Calculated properties

r2SCAN gives monoclinic DyP₅ in P2₁/m a stiffness coefficient c11 of 116 GPa, a stiffness coefficient c12 of 38.8 GPa, a stiffness coefficient c13 of 35.1 GPa, a stiffness coefficient c22 of 179 GPa, a stiffness coefficient c23 of 36.7 GPa and a stiffness coefficient c33 of 150 GPa.

PBE0 gives a Si–Si defect pair (Si_Hf–Si_Hf) in ferroelectric orthorhombic HfO₂ (remark: the host may rearrange around Si_Hf–Si_Hf(+2)) an association energy (positive means attraction) for Si_Hf⁺ + Si_Hf⁺ → (Si_Hf-Si_Hf)²⁺ of 0.75 eV.

r²SCAN + SOC predicts that tetragonal VPdPt₂ in P4/mmm has a magnetocrystalline anisotropy K of -2.18 MJ/m³, an E_MAE of -0.80 meV per magnetic atom and a magnetization due to electron spin of 0.27 T.

r²SCAN+rVV10 predicts that tetragonal Sr₂Ca₂BiSbO in I4mm (calculated at 600 K) has an a-axis lattice thermal conductivity of 2.0 W/mK, a lattice thermal conductivity κ_l in the b direction of 2.0 W/mK and a phonon thermal conductivity parallel to c of 0.86 W/mK.

r²SCAN+rVV10 gives triclinic AgGe₂Te₃ in P1̄ a calculated band gap E_g of 0.43 eV.

r2SCAN predicts that orthorhombic Ag₃O₂(SeO₄) in Cmc2₁ has a Bader volume averaged over Ag sites of 16.7 Å3, a Bader volume averaged over Se sites of 8.3 Å3 and a Bader volume averaged over O sites of 13.8 Å3.

mBEEF predicts that trigonal SnTi₃Se₆Te₂ in P3m1 (at 4.5 GPa) has a N(E) within ~0.4 eV of E_F of 0.417 states/eV per atom.

r2SCAN predicts that tetragonal SrYIn₆ in P4/mmm has a Bader volume averaged over Sr sites of 18.9 Å3, a Bader volume averaged over Y sites of 17.7 Å3 and a Bader volume averaged over In sites of 28.8 Å3.

r²SCAN+rVV10 gives V₂B₃(010)/NaH(100) (remark: this method failed a lab check: work of separation) a work per unit area to separate the interface into two free surfaces of 1.27 J/m².

rev-vdW-DF2 predicts that monoclinic GeSbTe in C2/m has an isolated-layer ionization energy IE (work function if metallic) of 4.45 eV, a work function difference ΔΦ between the two faces of a free-standing layer of 0.00 eV, a calculated ΔE_g (free-standing 1L − bulk) of 0.00 eV, a total magnetic moment per area of an isolated single layer of 0 μB per nm² and an E_exfol of 27.4 meV/Å².

r2SCAN predicts that orthorhombic AgZn₆Ga in Amm2 has a wavelength of the dip in reflectivity of 430 nm and a reflectivity at the dip of 74 %.

r2SCAN gives monoclinic PaVO₅ (110) in C2/c a surface formation energy of 0.59 J/m².

r²SCAN+rVV10 gives tetragonal Ag₂HgSnS₄ in I4̄2m a dω_max/dP of 7.1 cm-1/GPa, a Grüneisen parameter γ_i of the highest-wavenumber mode of 1.27, a lowest Grüneisen parameter among modes from 50 cm-1 upward of -0.2 and a volumetric elastic modulus of 61 GPa.

r²SCAN+U gives rhombohedral BaMn₂(PO₄)₂ in R3̄ (calculated at 600 K) a median phonon MFP for thermal transport of 3.4 nm, a median heat-carrier speed of 2.5 km s⁻¹ and a median τ of heat-carrying phonons of 1.5 ps.

PBE gives orthorhombic TiB in Pnma a heat of formation of -0.84 eV per atom. As measured, TiB (Pnma) has a formation enthalpy of -160.25 kJ/mol, or -0.83044 eV/atom (298 K).

LDA predicts that Zn3HgSn8 in Pm-3m has a lowest zone-centre optic mode frequency (negative when imaginary) of 34.61 cm^-1.

r2SCAN gives a Zr-on-Y substitution (site 1 of 2) in tetragonal LaY₄In₅ in P4/mmm (1-in-16 replacement) a length of lattice vector a of 3.755 Å, a unit-cell parameter c of 19.19 Å, an average distance from the impurity site to the 8 nearest atoms of 3.138 Å and a ΔV/V (per-atom volumes) of -0.972 %.

r²SCAN+rVV10 predicts that cubic In₇Br₉ in Pa3̄ has an incompressibility of 18 GPa.

r²SCAN+U gives orthorhombic MgFeTi₄O₁₀ in Amm2 a maximum atomic magnetic moment μ_max of 3.40 μB, a μ_0M_s of 0.00 T and a FM stabilisation energy against the most favourable competing order of -12 meV per magnetic atom.

r²SCAN+rVV10, averaged at 300 K gives monoclinic Ag₃BiF₆ in P2₁/c an average hole effective mass of 1.86 m_0.

r²SCAN+rVV10 with HSE06 band edges gives a Li-on-Mg substitution in cubic MgCd₃Se₄ in P4̄3m (remark: further charges may be stable) a ZPL (e⁻ capture at q = 0) of 1.66 eV, an E_rel (e⁻ capture at q = 0) of 0.55 eV, an average phonon energy for electron capture in charge state 0 of 20 meV, a lower limit of the Huang-Rhys parameter for electron capture at q = 0 of 27.1, a classical NMP barrier (e⁻ capture, initial charge state 0) of 0.56 eV and a vertical emission energy for radiative electron capture by the 0 state of 1.11 eV.

B3LYP predicts that inverse spinel MgFe₂O₄ in Imma has a magnetic moment of 0.00 Bohr magnetons per atom. In experiments on MgFe2O4 (spinel, Fd-3m), the saturation moment per atom is 0.157 μB (0 K).

r²SCAN+rVV10 gives C13H6O4S5 in Cm a stiffness coefficient c46 of 3.2 GPa.

r2SCAN gives Ba3MgRu2O9 in P-3m1 an antiferromagnetic-to-paramagnetic transition temperature of 232 K, a mean-field ordering temperature of 413 K, a Weiss constant θ of -581 K, a magnon energy bandwidth of 73 meV, a maximum magnon velocity of 37 km s⁻¹ and a min. magnon speed of 25 km s⁻¹.